Calculated properties

V2CrS6 [C2/m]
functional: rVV10
net spin moment: 0.21 Bohr magnetons per atom

tetragonal Cr₅SiB₂ [I4/mcm]
functional: r2SCAN
net spin moment: 0.00 Bohr magnetons per atom

tetragonal La₅Co₂Sn [I4/mcm]
functional: r2SCAN
net spin moment: 0.00 Bohr magnetons per atom

half-Heusler VFeSb
functional: r2SCAN
net spin moment: 0.00 Bohr magnetons per atom